We ran HSE06 on orthorhombic Zn3LaAs3 [Pnma] and found that its valence-band N_v*K* at the HSE06 level is 1.0, its smallest principal hole effective mass (HSE06) is 0.23 m_e, its m_h* in the heaviest direction (HSE06) is 0.96 m_e, its smallest HSE06 direct gap between the top two valence bands near the band edge is 0.16 eV, its assured hole complexity factor calculated with the HSE06 hybrid functional is 1.0 and its assured valence-band density of states effective mass at the HSE06 level is 0.41 m_e.